Computed values

trigonal PbSiGe2 in #156 | PBEsol | unit-cell volume: 208.0 Å³ | number of formula units Z: 2
tetragonal indium gallium aluminum antimonide In2GaAlSb4 in #121 | r2SCAN | unit cell volume: 513.6 Å³ | number of formula units Z: 2
rhombohedral Cd3ZnSeTe3 in #160 | PET-OMAD-S (machine-learned potential) | conventional cell volume (hexagonal axes, 24 atoms): 748.6 Å³
monoclinic C8H18N2Te4 in #12 | rVV10 | unit cell volume (Z = 2): 860.2 Å³
rhombohedral cadmium indium bismuth selenide CdInBiSe in #160 | PET-OMat-S (machine-learned potential) | volume of the unit cell (hexagonal axes): 423.0 Å³ | number of formula units Z: 3 | volume per atom: 35.25 Å³
L21 GaFe2Mn in #225 | LDA (remark: not the ground state) | cell volume V: 171.5 Å³ | number of formula units Z: 4
orthorhombic Pd4Ag3AuZn2 intermetallic in #38 | PET-OMAD-S (machine-learned potential) | volume of the conventional unit cell: 300.8 Å³ | number of atoms in the cell: 20
Zr3GeO in Cmcm | SevenNet-l3i5 (machine-learned potential) | unit-cell volume (Z = 4): 342.4 Å³
tetragonal cesium tellurate (Cs2TeO4) in #139 | PBEsol | conventional cell volume (14 atoms): 252.6 Å³
hexagonal InSc4C2S in #187 | r2SCAN | conventional cell volume: 136.3 Å³ | number of formula units Z: 1
K5Li2Sr2Te3 in P-3m1 | PBEsol | unit cell volume (12 atoms): 558.0 Å³ | volume per atom: 46.50 Å³
monoclinic copper lead arsenide CuPb2As3 in #9 | HSE06 | unit cell volume (24 atoms): 657.4 Å³
RbKPdBr4 in Pmmm | HSE06 | unit-cell volume: 260.2 Å³ | number of formula units Z: 1
monoclinic CuCdSr4P2As2 in #6 | LDA | volume of the conventional unit cell (10 atoms): 260.7 Å³
cubic MgScPdNi intermetallic in #216 | PBEsol | unit cell volume: 248.7 Å³ | number of formula units Z: 4
monoclinic Cd2Cu2Cs2Se3S in #8 | r²SCAN+rVV10 | unit cell volume: 564.2 Å³ | number of formula units Z: 2
TaHf2WO8 in Cmm2 | SevenNet-l3i5 (machine-learned potential) | volume of the unit cell (24 atoms): 303.5 Å³
wurtzite beryllium oxide in #186 | PBEsol | cell volume (4 atoms): 27.55 Å³
triclinic C24H16F4I2N2 in #2 | PET-OMat-S+D3(BJ) (machine-learned potential) | cell volume V (48 atoms): 550.6 Å³
tetragonal barium tin oxide Ba3Sn2O7 in #139 | HSEsol | unit-cell volume (24 atoms): 358.8 Å³
BaSr2TeS2 in Cc | PBEsol | cell volume (Z = 4): 757.0 Å³
monoclinic La2In3Al2 intermetallic in #12 | r2SCAN | cell volume (14 atoms): 362.2 Å³
Cu2GaBSe4 in I-4 | r2SCAN | unit-cell volume (16 atoms): 308.6 Å³ | volume per atom: 19.29 Å³
rhombohedral barium vanadium fluoride BaVF6 in #166 | revPBE0 | cell volume V (hexagonal axes): 358.0 Å³ | number of formula units Z: 3 | volume per atom: 14.92 Å³